DFT results

[SevenNet-l3i5 (machine-learned potential)] TiW5Al2 [P-4m2]: cell volume per atom = 15.7 Å³ per atom
[r²SCAN+rVV10] K2MnGeTe4 [I-42m]: highest spin moment in any atom-centred sphere = 4.41 μB
[DFT-r2SCAN] K3MoO3(PO4) [C2/m], temperature: 300 K: wavenumber below which vibrational modes carry 50% of the heat current = 43 cm^-1
[r²SCAN+rVV10] film of cubic Si(111) on rhombohedral Ga2O3(0001): ideal work of separation = 1.68 J/m^2, closest atomic contact across the interface = 1.74 angstrom, interface dipole potential = 1.60 eV
[DFT-r2SCAN] RhAsP [P21/c]: energy above the ground-state hull = 43 meV atom⁻¹, cohesive energy = 4.51 eV atom⁻¹, crystal density = 7.12 g/cc
[DFT-r2SCAN] Nb3Pd2Pt6Au [C2/m]: magnetic moment = 0.00 μB per atom
[DFT-HSE06] Li7TaO6 [R3]: formation energy = -2.27 eV atom⁻¹
[r²SCAN with spin–orbit coupling] Sr2Zn3O5 [Immm], electron carriers (remark: The undoped crystal's own electrons and holes change the coefficient by 10 μV/K or more up to 10¹⁸ per cm³ at 900 K, and the second set's often at heavier doping and lower temperature too. Those values hang on the gap, and on giving electrons and holes the same relaxation time. r2SCAN usually makes a gap too narrow. HSE06 gives these bands a gap of 2.01 eV): Seebeck coefficient S at room temperature and doping concentration 1e+18 cm⁻³ = -352 uV/K, Seebeck coefficient S at room temperature and doping concentration 1e+19 cm⁻³ = -167 uV/K, Seebeck coefficient S at room temperature and doping concentration 1e+20 cm⁻³ = -48 uV/K
[N12] zinc-blende CdSe [F-43m], +3% uniaxial strain along [110], other dimensions held: strain energy = 5.017 meV atom⁻¹, σ_uniaxial (tensile > 0) = 2.157 GPa
[DFT-r2SCAN] La3Bi5O12 [I-43m], at 300 K: lattice thermal conductivity = 1.9 W/(m·K), lattice thermal conductivity without isotope scattering = 2.0 W/(m·K), lattice thermal conductivity κ_L for 100 nm grains = 1.3 W/(m·K), lattice contribution to the thermal diffusivity = 1.0 mm²/s, C_V = 1.92 MJ/(m³ K), heat-capacity-weighted mean anharmonic linewidth relative to frequency (%) = 3.6
[DFT-r2SCAN] BaPdAu2 [R-3m] (remark: doubtful): phonon-induced electrical resistivity parallel to the basal plane at room temperature = 18.14 μΩ·cm, phonon contribution to the c-axis resistivity at room temperature = 137.8 μΩ·cm, electron-phonon mass enhancement parameter λ = 0.589, electronic mean free path at room temperature = 5.854 nm
[r²SCAN+rVV10 and r²SCAN] C6H3Li2N3O7 [P2_1]: frequency of the strongest IR mode = 1085 cm^-1, band strength A of the most intense IR absorption = 1403 km/mol, ΣI_IR = 10814 km/mol, max. polar LO freq. = 3196 cm^-1
[DFT-r2SCAN] YMoN3 [P2_1/m]: cell volume per atom = 15.5 Å³ per atom
[r²SCAN+rVV10] Cs2PtI4Br2 [I4/mmm]: m_h (∥ ab) = 0.54 m_0, c-axis hole effective mass = 50 m_0
[r²SCAN+U+rVV10] Na3Tl3VBr8 [R-3m]: energy above the ground-state hull = 42 meV atom⁻¹, crystal density = 4.85 g/cc, E_form (SOC) = -1.269 eV atom⁻¹
[r²SCAN shifted to the HSE06 gap] K2BeO2 [P2_1/c]: refractive index in the long-wavelength limit = 1.60, high-frequency dielectric constant = 2.56, refractive index at 589 nm = 1.62, zero-frequency electronic birefringence Δn(0) = 0.013, birefringence Δn at 589 nm = 0.015, Abbe number V_d = 46